Compound & Symmetry & Theory & Result \\
\hline
AgSbO$_2$ & P4mm & PBE+D3(BJ) & conventional cell volume 58.70 Å³; number of atoms in the cell 4; volume per atom 14.68 Å³ \\
ZrHSeBr & R3m & r²SCAN+rVV10 & unit-cell volume (hexagonal axes, Z = 3) 229.0 Å³; volume per atom 19.08 Å³ \\
Mg2Si & Fm-3m & DFT-r2SCAN & volume of the unit cell (Z = 4) 255.0 Å³ \\
V$_3$Ca$_5$O$_{13}$ & P6$_3$/m & DFT-r2SCAN & unit cell volume 580.0 Å³; number of formula units Z 2 \\
Ta4MoWC2N4 & Cm & DFT-PBEsol & unit cell volume (24 atoms) 252.8 Å³; volume per atom 10.53 Å³ \\
Au$_2$AgCuO$_4$ & P2$_1$/m & rev-vdW-DF2 & unit-cell volume (16 atoms) 228.7 Å³ \\
In$_6$Zr & Fm-3m & MACE-MPA-0 (machine-learned potential) & unit cell volume 716.6 Å³; number of formula units Z 4; volume per atom 25.59 Å³ \\
GaInSb$_2$ & P3m1 & DFT (LDA) & conventional cell volume 124.2 Å³; number of formula units Z 1 \\
GeOs$_2$AsS$_2$ & Cm & DFT-r2SCAN & cell volume V (Z = 4) 392.6 Å³ \\
SnCl$_3$ & C2/m & HSE06+D3 & unit cell volume 605.2 Å³; number of formula units Z 4 \\
Cu$_2$SrLi$_2$P$_2$ & R-3m & r²SCAN+rVV10 & cell volume V (hexagonal axes) 338.7 Å³; number of formula units Z 3 \\
Bi$_6$Pb$_3$Ca$_3$Te$_{16}$ & R-3m & DFT-r2SCAN & cell volume V (hexagonal axes, 84 atoms) 2940 Å³; volume per atom 35.00 Å³ \\
Zr$_3$BN & Cmcm & DFT-r2SCAN & unit-cell volume 300.6 Å³; number of atoms in the cell 20 \\
GaCu$_2$BaS$_4$ & I-42m & DFT-PBEsol & unit cell volume 325.5 Å³; number of atoms in the cell 16 \\
ZrGaAuO$_4$ & P-1 & DFT-r2SCAN & unit cell volume (56 atoms) 712.9 Å³; volume per atom 12.73 Å³ \\
CsScTeSe & C2/c & r²SCAN+rVV10 & unit cell volume (64 atoms) 2513 Å³; volume per atom 39.26 Å³ \\
PbBaSe$_2$ & Fd-3m & DFT-r2SCAN & unit cell volume (Z = 16) 2115 Å³; volume per atom 33.05 Å³ \\
SnZnS$_2$ & R-3m & WC & unit cell volume (hexagonal axes, Z = 3) 237.7 Å³ \\
SnCd$_2$Se$_3$S & Cm & DFT-PBEsol & unit-cell volume 391.5 Å³; number of formula units Z 2 \\
Ga$_2$Ta$_3$Zr & Fmm2 & DFT-r2SCAN & unit cell volume 420.2 Å³; number of formula units Z 4; volume per atom 17.51 Å³ \\
Au$_4$PtBa & Cmmm & optB88-vdW & volume of the unit cell (Z = 2) 263.6 Å³ \\
Zr$_4$BN$_2$ & Cmcm & DFT-r2SCAN & volume of the unit cell 399.3 Å³; number of formula units Z 4 \\
ScHS & P4/nmm & HSEsol & volume of the conventional unit cell (Z = 2) 74.16 Å³ \\
C$_6$H$_6$CrN$_4$S$_2$ & P2$_1$2$_1$2$_1$ & r²SCAN+rVV10 & volume of the unit cell (Z = 4) 972.8 Å³ \\